Ga5Ir2Y (space group Immm, orthorhombic) was studied in DFT (r2SCAN), where its shear modulus equals 29.6 GPa, its Young's modulus equals 81.6 GPa, its Poisson ratio equals 0.38, its density equals 9.72 g/cm³, its hydrostatic bulk modulus equals 109 GPa and its universal anisotropy index equals 2.5.
Li4Ni3Ti3Nb2O16 (space group Cm) was studied in r²SCAN+U, where its shear modulus equals 67 GPa and its Young's modulus equals 173 GPa.
Within DFT (r2SCAN), ZnPr2BaO5 (space group I4/mcm, tetragonal) is found to have a shear modulus of 66.6 GPa, a Young's modulus of 170 GPa, a Poisson ratio of 0.27, a density of 6.93 g/cm³, a hydrostatic bulk modulus of 125 GPa and a universal anisotropy index of 0.04.
Within DFT (r2SCAN), ordered YGa0.5Al0.5 (space group P21/m, monoclinic) is found to have a shear modulus of 43.7 GPa, a Young's modulus of 108 GPa, a Poisson ratio of 0.24, a density of 4.62 g/cm³, a hydrostatic bulk modulus of 68.2 GPa and a universal anisotropy index of 0.64.
Zr2Y2O5Se2 (space group I4/mmm, tetragonal) was studied in DFT (r2SCAN), where its shear modulus equals 52.3 GPa, its Young's modulus equals 137 GPa, its Poisson ratio equals 0.31, its density equals 5.18 g/cm³, its hydrostatic bulk modulus equals 121 GPa and its universal anisotropy index equals 0.84.
Within DFT (r2SCAN), Zn2NiY (space group Cmcm, orthorhombic) is found to have a shear modulus of 31.4 GPa, a Young's modulus of 84.5 GPa, a Poisson ratio of 0.35, a density of 6.90 g/cm³, a hydrostatic bulk modulus of 88.6 GPa and a universal anisotropy index of 2.8.
Within DFT (r2SCAN), Zr2CN4 (space group P-3m1, trigonal) is found to have a shear modulus of 32 GPa and a Young's modulus of 89 GPa.
Within DFT (r2SCAN), OsNa5O6 (space group C2/m, monoclinic) is found to have a shear modulus of 46.1 GPa, a Young's modulus of 112 GPa, a Poisson ratio of 0.22, a density of 4.70 g/cm³, a hydrostatic bulk modulus of 65.6 GPa and a universal anisotropy index of 0.16.
Within DFT (PBEsol), Ni2Lu7Te2 (space group Imm2, orthorhombic) is found to have a shear modulus of 37 GPa and a Young's modulus of 94 GPa.
VPd5Zn (space group P4/mmm) was studied in DFT (r2SCAN), where its shear modulus equals 62.6 GPa, its Young's modulus equals 165 GPa, its Poisson ratio equals 0.32, its density equals 10.1 g/cm³, its hydrostatic bulk modulus equals 151 GPa and its universal anisotropy index equals 1.3.
Within DFT (r2SCAN), Ag5Sr6 (space group Immm, orthorhombic) is found to have a shear modulus of 11.3 GPa, a Young's modulus of 29.6 GPa, a Poisson ratio of 0.31, a density of 4.97 g/cm³, a hydrostatic bulk modulus of 26.4 GPa and a universal anisotropy index of 0.27.
K2NiF4-type RuBa2O4 was studied in DFT (r2SCAN), where its shear modulus equals 57.7 GPa, its Young's modulus equals 149 GPa, its Poisson ratio equals 0.29, its density equals 6.81 g/cm³, its hydrostatic bulk modulus equals 120 GPa and its universal anisotropy index equals 0.38.
AlBiSe (space group P21/m, monoclinic) was studied in r²SCAN+rVV10, where its shear modulus equals 12.2 GPa, its Young's modulus equals 30.5 GPa, its Poisson ratio equals 0.24, its density equals 5.83 g/cm³, its hydrostatic bulk modulus equals 17.3 GPa and its universal anisotropy index equals 3.0.
Within DFT (r2SCAN), ZnPt3Ca2 (space group R-3m, rhombohedral) is found to have a shear modulus of 52.8 GPa, a Young's modulus of 139 GPa, a Poisson ratio of 0.31, a density of 11 g/cm³, a hydrostatic bulk modulus of 124 GPa and a universal anisotropy index of 0.59.
TiVIr2 (space group Cmcm) was studied in DFT (r2SCAN), where its shear modulus equals 115 GPa, its Young's modulus equals 300 GPa, its Poisson ratio equals 0.30, its density equals 14 g/cm³, its hydrostatic bulk modulus equals 253 GPa and its universal anisotropy index equals 0.25.
Within DFT (r2SCAN), Nb2CuAl3 (space group R-3m) is found to have a shear modulus of 126 GPa, a Young's modulus of 301 GPa, a Poisson ratio of 0.19, a density of 6.06 g/cm³, a hydrostatic bulk modulus of 163 GPa and a universal anisotropy index of 0.01.